tetragonal HfTiCu (P4/nmm) / optB88-vdW / density of electronic states g(E) within roughly 0.2 eV on either side of the Fermi level 0.642 states/eV per atom